HSE run on K3AmF8 (I4/mmm, no. 139) finished: theoretical energy gap = 2.46 eV
HSE run on a-Al40O60, Na on the Al site (remark: this method failed its lab check; a learned potential made the glass) finished: site-to-site standard deviation of the ε(0/-1) transition level relative to the valence band maximum = 0.20 eV, site-to-site standard deviation of the ε(-1/-2) transition level relative to the valence band maximum = 0.30 eV, site-to-site standard deviation of the ε(0/-2) transition level relative to the valence band maximum = 0.16 eV